At the BEEF-vdW level, PbGeSi₄N₈ [I4̄] shows a unit cell volume of 313.7 Å³ and a number of formula units Z of 2.